DFT results

WC-type ZrS; r²SCAN; states at the Fermi level per eV per atom of its element (Zr 4d): 0.13; states at the Fermi level per eV per atom of its element (S 3p): 0.002
La₂OSe₂ (Ibam, no. 72); AM05; volume: 24 Å³/atom
PbCu₉Cd₃Sb₃S₁₃ (R3, no. 146); HSE06; magnetic moment: 0.0 μB/atom
Sr2CuPdCl8 (Fmmm); PET-OMat-S+D3(BJ) (machine-learned potential) (remark: not the ground state); shear modulus (Hill average): 12.35 GPa; Young's modulus (Hill average): 33.47 GPa; highest zone-centre vibration of the computed cell: 314.0 cm⁻¹; energy of mixing from SrCuCl4 and SrPdCl4 in the I4/mcm structure: -1.311 meV/atom; Poisson's ratio (Hill average): 0.355; longitudinal speed of sound in a polycrystal: 3.960 km/s
ordered W₀.₅Mo₀.₅TeSe (P-6m2, no. 187), rhenium substituting for molybdenum (ReMo); DD-RSH-CAM (remark: further charges may be stable); transition level above valence band (+1/0): 1.01 eV; transition level below conduction band (+1/0): 0.03 eV
CaIn₂Te₄ (calcium indium telluride) (I4/m, no. 87); r2SCAN+rVV10; electron effective mass: 0.31 m_e
TiO(NO₃)₂ (Fdd2, no. 43); HSE06; formation energy: -1.0 eV/atom
Cu2NiSn (P4/mmm), -3% uniaxial strain along [110]; r²SCAN; density of states within about 0.2 eV of the Fermi level: 0.398 states/eV per atom; mean Fermi velocity: 7.707 10⁵ m/s; uniaxial stress, positive in tension: -6.590 GPa
RbAlAsH (P6₃mc, no. 186); revTPSS; formation energy: -0.5 eV/atom
Ti2SnO6 (P42/mnm); G₀W₀@r2SCAN; complexity factor of the electrons by G0W0: 1.4; electron mass by G0W0, in the lightest direction: 0.61 mₑ; electron mass by G0W0, in the heaviest direction: 2.41 mₑ; assured complexity factor of the electrons by G0W0: 1.4; assured density-of-states mass of the electrons by G0W0: 1.53 mₑ
Sm₂Ga₂Te (samarium gallium telluride) (R-3m, no. 166); HSE06 (remark: 4f levels left out); calculated band gap: 0.0 eV
RbTlSnCl4 (I4mm); r2SCAN+rVV10 shifted to the HSE06 gap; refractive index at long wavelengths: 2.06; electronic permittivity: 4.24; refractive index at 589 nm: 2.38; birefringence at long wavelengths: 0.128; birefringence at 589 nm: 0.466; onset of direct absorption at 1 per μm: 2.00 eV
NiAuSn₂ intermetallic (P2₁/m, no. 11); HSE06; calculated band gap: 0.0 eV
V₂NiGa intermetallic (Immm, no. 71); r²SCAN; magnetic moment: 0.0 μB/atom
Zr₄Ag₃Au₅ intermetallic (I4mm, no. 107); PBEsol; formation energy: -0.3 eV/atom
CsRbCeBr6 (P-31c); HSE06; calculated least direct gap: 2.65 eV; calculated band gap with spin-orbit coupling: 2.52 eV
AuNbS₂ (gold niobium sulfide) (P6₃/mmc, no. 194); r²SCAN; bulk over shear modulus: 2.32; longitudinal sound speed: 4.82 km/s; transverse sound speed: 2.52 km/s; mean sound speed: 2.82 km/s; Debye temperature: 315 K; minimum lattice thermal conductivity: 0.78 W/(m K)
amorphous P₂O₅-doped SiO₂ (7.5 mol% P₂O₅); r2SCAN+rVV10 (remark: a learned potential made the glass; the cells have voids; this method failed its lab check; its conductivities tend to be low); Allen-Feldman thermal conductivity (100 K): 0.420 W/(m K); Allen-Feldman thermal conductivity (150 K): 0.586 W/(m K); Allen-Feldman thermal conductivity (200 K): 0.702 W/(m K); Allen-Feldman thermal conductivity (250 K): 0.788 W/(m K); Allen-Feldman thermal conductivity (400 K): 0.942 W/(m K); Allen-Feldman thermal conductivity (500 K): 0.999 W/(m K)
Y₆Si₂BiTe₃ (C2/m, no. 12); r2SCAN+rVV10; resistivity times mean free path along worst axis: 47.8 ×10⁻¹⁶ Ω m²
henmilite Ca₂Cu[B(OH)₄]₂(OH)₄ (P-1, no. 2); r²SCAN; shear modulus: 27.6 GPa; Young's modulus: 69.1 GPa; Poisson ratio: 0.25; density: 2.57 g/cm³; hydrostatic bulk modulus: 45.8 GPa; universal anisotropy index: 0.29 [expt.: Ca2Cu(OH)4(B(OH)4)2 (henmilite, P-1): density 2.53 g/cm³]
Ca₄RhZn₃ intermetallic (Pmm2, no. 25); r²SCAN; nearest neighbours (Rh–Zn): 2.50 Å; nearest neighbours (Zn–Zn): 2.54 Å; nearest neighbours (Ca–Rh): 2.95 Å; nearest neighbours (Ca–Zn): 3.03 Å
YCrO4 (I41/amd); HSE06; magnetic moment: 0.2 μB/atom
MgMnAu2 (P4/mmm); r2SCAN + spin-orbit coupling; orbital moments (spins along c, Au): 0.025 μB; orbital moments (spins along a, Mn): -0.021 μB; orbital moments (spins along a, Au): 0.024 μB
Na₂HfSnTe₄ (sodium hafnium tin telluride) (P2/m, no. 10), Mössbauer signal from 119Sn nuclei; r2SCAN+rVV10; isomer shift against CaSnO3 or SnO2 (Sn): 3.56 mm/s; quadrupole splitting (Sn): -0.16 mm/s; field gradient Vzz (Sn): 1.89 ×10²¹ V/m²; field gradient's asymmetry (Sn): 0.23
ordered GaAs₀.₅Sb₀.₅ (P3m1, no. 156), at a pressure of 8 GPa; GAM; lowest optical phonon at the zone centre (negative if imaginary): 31.46 cm⁻¹
ZnCd₂Se₃ (zinc cadmium selenide) (P3m1, no. 156); LDA; volume: 26 Å³/atom
Ge2N (P-1); r²SCAN; volume: 17 Å³/atom
ThCr2Si2-type SmCo₂Si₂; r²SCAN; volume: 15 Å³/atom
Sc3Ag4Si4 (Immm); r²SCAN; states at the Fermi level per eV per atom of its element (Sc 3d): 0.50; states at the Fermi level per eV per atom of its element (Ag 4d): 0.053; states at the Fermi level per eV per atom of its element (Si 3p): 0.16
RuMo₂Se₄ (ruthenium molybdenum selenide) (P-1, no. 2), nitrogen substituting for selenium (NSe), 2i site at (0.37, 0.63, 0.27), under the growth conditions most favorable for the defect; r2SCAN with HSE06 band edges (remark: further charges may be stable); formation energy with Fermi level in mid gap: 2.09 eV
HfZr₂TiO (hafnium zirconium titanium oxide) (P4/mmm, no. 123); r²SCAN; spin polarisation at Fermi level: 6 %
MnFe₂ intermetallic (I4/mmm, no. 139); r²SCAN; plasma frequency: 2.51 eV; rms Fermi velocity: 2.21 ×10⁵ m/s; resistivity times mean free path: 21.6 ×10⁻¹⁶ Ω m²; lowest plasma frequency: 1.37 eV; highest plasma frequency: 2.91 eV; resistivity times mean free path along best axis: 15.9 ×10⁻¹⁶ Ω m²